First-principles data

crystal, space group, functional, formation enthalpy [eV/atom]
Pt5GeSi, "P4/mmm, No. 123", r²SCAN, -0.5
CsCd3AuTe4, I-4m2, r²SCAN+rVV10, -0.5
NiFeBO4, "Pnma, No. 62", r²SCAN, -1.9
PaRuSn, "Pnma, No. 62", r²SCAN, -0.5
Na3Ti2O2(PO4)2F, Fmm2, r²SCAN, -2.8
ThRhSb, "P63mc, No. 186", r²SCAN, -1.1
KCrIr3P4, "P2, No. 3", r²SCAN, -0.5
YbAuIn, P-62m, r²SCAN, -0.8
Hf2N2Se, "P63/mmc, No. 194", r²SCAN+rVV10, -2.0
GeBrF, "P21/c, No. 14", r²SCAN+rVV10, -1.4
RbKPdTe2, "Imm2, No. 44", r²SCAN+rVV10, -0.9
Al3As2PO12, C2, SevenNet-l3i5 (machine-learned potential), -2.2
LuPt3B2, "P6/mmm, No. 191", r²SCAN, -0.6
Na4BaTe2, P21/m, r²SCAN+rVV10, -1.0
La2BeN2, I4/mmm, PBE, -1.0
In2GaPSb2, "I-4m2, No. 119", PET-OMAD-S (machine-learned potential), -0.1